DFT results

| Formula | Symmetry | Functional | Λ at κ_cum/κL = 0.5 (r2SCAN phonon BTE, 300 K) [nm] | Γ_4ph/Γ_total of heat-carrying phonons at room temperature (r2SCAN, BTE) [%] |
|---|---|---|---|---|
| monoclinic Li2Cd5O5 | C2/m | r2SCAN | 19.6 | 11.0 |
| monoclinic Ca2LaRuO6 | Pc | r2SCAN | 28.9 | 13.2 |
| Hf4PdC3 | R-3m | r²SCAN+rVV10 | 14.2 | 11.3 |
| spinel CoMn2O4 | - | r2SCAN | 88.0 | 4.0 |
| Be3CoS4 | P3m1 | r2SCAN | 68.9 | 8.7 |